Calculated properties

- In2Te (100) surface (space group C2/m), 12.5 Å slab: PBEsol surface energy 0.35 J/m2
- InNaTeSe (space group Cc): r2SCAN+rVV10 volume 31.4 Å³/atom
- GaInZnO4 (space group R3m), point defect Ti_Zn, at the allowed chemical potentials that minimize its formation energy: r2SCAN with HSE06 band edges (remark: further charges may be stable) formation energy with Fermi level at valence band top (charge +2) -5.39 eV, formation energy with Fermi level at valence band top (charge +1) -2.49 eV, formation energy with Fermi level at valence band top (charge 0) 0.49 eV
- Bi2AuPdBa (space group P2_1/m): r2SCAN+rVV10 unscreened plasma energy of free electrons 3.59 eV, least unscreened plasma energy over polarisations 2.84 eV, lowest plasmon 10.76 eV, plasmonic quality −ε1/ε2 at 633 nm 0.05, sunlight absorbed by an opaque piece 44 %, daylight through a 10 nm film 35 %
- MgBaPH (space group P3m1): RPA@r2SCAN formation energy -0.97 eV/atom
- AlVAsO6 (space group P42nm): HSE06 computed band gap 3.02 eV
- Sr2Au3P (space group Fmmm): r2SCAN interband ε2 (3 eV) 6.5, interband ε2 (5 eV) 5.1
- Nb2BaO6 (space group C2/m), neutral point defect Cu_i, supercell size: 27 atoms, reference: pure elements: MACE-MPA-0 (machine-learned potential) formation energy 2.09 eV